DFT (PBEsol) gives 2H-GaSb ([1-100]–[11-20] shear strain: +3.38%) an elastic strain energy of 3.085 meV atom⁻¹ and a shear component of the stress tensor of 1.053 GPa.
SevenNet-0 (machine-learned potential) gives trigonal BeZnS2 (space group P3m1) (+2% uniaxial deformation along [0001], cell otherwise fixed) an elastic strain energy of 3.299 meV atom⁻¹ and a uniaxial stress (+ tensile, − compressive) of 3.002 GPa.
AM05 predicts that α-MgH2 ([001]–[100] shear strain: +6.75%) has an elastic strain energy of 5.103 meV atom⁻¹ and a shear component of the stress tensor of 2.340 GPa.
PBE+SOC gives zinc-blende AlSb ((001)-plane biaxial strain: +3%) an elastic strain energy of 12.44 meV atom⁻¹ and a direction-averaged in-plane stress σip (positive for tension) of 2.141 GPa.
LAK gives trigonal AlB2N2P (space group P3m1) ((0001)-plane biaxial strain: -3%) an elastic strain energy of 28.75 meV atom⁻¹ and a direction-averaged in-plane stress σip (positive for tension) of -16.35 GPa.
DFT (PBEsol) gives C (space group Fd-3m) (-2% biaxial strain in the (001) plane) (remark: doubtful) an elastic strain energy of 17.42 meV atom⁻¹.
MACE-MPA-0 (machine-learned potential) predicts that D022 VAl3 (uniaxial [110] strain of -1.6%) has an elastic strain energy of 3.327 meV atom⁻¹ and a uniaxial stress (+ tensile, − compressive) of -4.805 GPa.
EAM (force field) predicts that D022 TiAl3 (uniaxial [110] strain of +1%) (remark: doubtful: it relaxed to a cell whose proportions differ from the given one's by over 8%) has an elastic strain energy of 0.724 meV atom⁻¹ and a uniaxial stress (+ tensile, − compressive) of 1.355 GPa.
GFN1-xTB (tight binding) gives zinc-blende GaP (space group F-43m) ((001)-plane biaxial strain: -1%) an elastic strain energy of 1.524 meV atom⁻¹ and a direction-averaged in-plane stress σip (positive for tension) of -1.105 GPa.
DFT (PBE) predicts that tetragonal Li2CaGeO4 (space group I-42m) (under biaxial strain of +4.5% in the (001) plane, other dimensions fixed) has an elastic strain energy of 29.55 meV atom⁻¹ and a direction-averaged in-plane stress σip (positive for tension) of 8.189 GPa.
MACE-MPA-0+D3(BJ) (machine-learned potential) gives NaCl-type CaSe (uniaxial [001] strain of +2.25%) an elastic strain energy of 4.289 meV atom⁻¹ and a uniaxial stress (+ tensile, − compressive) of 2.284 GPa.
Stillinger-Weber (force field) predicts that trigonal Zn2STe (space group P3m1) ((0001)-plane biaxial strain: -2%) has an elastic strain energy of 13.70 meV atom⁻¹ and a direction-averaged in-plane stress σip (positive for tension) of -4.711 GPa.
DFT (PBE) predicts that zinc-blende ZnSe (space group F-43m) ((111)-plane biaxial strain: +1%) has an elastic strain energy of 1.808 meV atom⁻¹ and a direction-averaged in-plane stress σip (positive for tension) of 1.192 GPa.
GFN1-xTB (tight binding) gives body-centered cubic Nb ((001)-plane biaxial strain: +0.75%) an elastic strain energy of 1.057 meV atom⁻¹ and a direction-averaged in-plane stress σip (positive for tension) of 0.960 GPa.
MS2 gives rock-salt BaSe ((001)-plane biaxial strain: -0.75%) an elastic strain energy of 1.340 meV atom⁻¹ and a direction-averaged in-plane stress σip (positive for tension) of -0.772 GPa.
PET-OMAD-S (machine-learned potential) gives rhombohedral AlBNAs (space group R3m) ((10-10)-plane biaxial strain: +0.8%) an elastic strain energy of 1.649 meV atom⁻¹ and a direction-averaged in-plane stress σip (positive for tension) of 2.607 GPa.
SevenNet-0 (machine-learned potential) gives antifluorite Na2Se (space group Fm-3m) (+2% biaxial strain in the (001) plane) an elastic strain energy of 3.035 meV atom⁻¹ and a direction-averaged in-plane stress σip (positive for tension) of 0.881 GPa.
REBO (force field) predicts that a sheet of MoS2 (-0.8% biaxial strain in its plane) has an elastic strain energy of 2.347 meV atom⁻¹ and an avg. in-plane σ2D (tension > 0) of -1.648 N/m.
PET-OMat-S (machine-learned potential) predicts that orthorhombic TiHf2NbSi4 (space group Pmmm) ([010]–[001] shear strain: +2.4%) has an elastic strain energy of 0.519 meV atom⁻¹ and a shear component of the stress tensor of 0.339 GPa.
WC predicts that rhombohedral CaCN2 (space group R-3m) ((0001)-plane biaxial strain: +0.75%) has an elastic strain energy of 0.552 meV atom⁻¹ and a direction-averaged in-plane stress σip (positive for tension) of 0.816 GPa.
DFT (PBE) gives a 2D sheet of SbVC2 (+1.2% equibiaxial in-plane strain) an elastic strain energy of 4.241 meV atom⁻¹ and an avg. in-plane σ2D (tension > 0) of 2.535 N/m.
PET-OMat-S (machine-learned potential) gives monoclinic LiMnSeTe (space group Cm) (+3% uniaxial deformation along [100], cell otherwise fixed) (remark: doubtful: it relaxed to a cell whose proportions differ from the given one's by over 8%) an elastic strain energy of 3.458 meV atom⁻¹ and a uniaxial stress (+ tensile, − compressive) of 1.431 GPa.
CHGNet 0.3.0 (machine-learned potential) predicts that fcc La (space group Fm-3m) ((001)-plane biaxial strain: +2%) has an elastic strain energy of -1.471 meV atom⁻¹ and a direction-averaged in-plane stress σip (positive for tension) of -0.343 GPa.
MACE-MPA-0 (machine-learned potential) predicts that α-alane (AlH3) ((10-10)-plane biaxial strain: +2%) has an elastic strain energy of 2.593 meV atom⁻¹ and a direction-averaged in-plane stress σip (positive for tension) of 2.223 GPa.
PBEsol+D3(BJ) predicts that antifluorite Mg2Si (under biaxial strain of -2.25% in the (001) plane, other dimensions fixed) has an elastic strain energy of 11.13 meV atom⁻¹ and a direction-averaged in-plane stress σip (positive for tension) of -3.967 GPa.
PET-OMAD-S (machine-learned potential) predicts that orthorhombic MoPAs (space group Cmc21) (+3.6% uniaxial deformation along [100], cell otherwise fixed) has an elastic strain energy of 14.15 meV atom⁻¹ and a uniaxial stress (+ tensile, − compressive) of 7.998 GPa.
PET-OMat-S+D3(BJ) (machine-learned potential) gives rock-salt BaTe (space group Fm-3m) ((110)-plane biaxial strain: -2%) an elastic strain energy of 6.494 meV atom⁻¹ and a direction-averaged in-plane stress σip (positive for tension) of -1.251 GPa.
AM05 gives CdZnTe2 (space group R3m) (-2.25% biaxial strain in the (0001) plane, other dimensions held) an elastic strain energy of 12.59 meV atom⁻¹ and a direction-averaged in-plane stress σip (positive for tension) of -2.468 GPa.
DFT (PBEsol) gives Cd3HgS2Se2 (space group Pmm2) (+0.75% biaxial strain in the (100) plane) an elastic strain energy of 0.667 meV atom⁻¹ and a direction-averaged in-plane stress σip (positive for tension) of 0.620 GPa.
MACE-MPA-0 (machine-learned potential) gives B3 ZnO (uniaxial [110] strain of +1.2%) an elastic strain energy of 0.634 meV atom⁻¹ and a uniaxial stress (+ tensile, − compressive) of 1.357 GPa.
PET-OMAD-S (machine-learned potential) gives rhombohedral Al4As3Sb (space group R3m) ((0001)-plane biaxial strain: +2%) an elastic strain energy of 7.692 meV atom⁻¹ and a direction-averaged in-plane stress σip (positive for tension) of 2.443 GPa.
PET-MAD-S 1.6 (machine-learned potential) predicts that hexagonal LaIr3Si2 (space group P6/mmm) ((0001)-plane biaxial strain: -1%) has an elastic strain energy of 3.443 meV atom⁻¹ and a direction-averaged in-plane stress σip (positive for tension) of -3.315 GPa.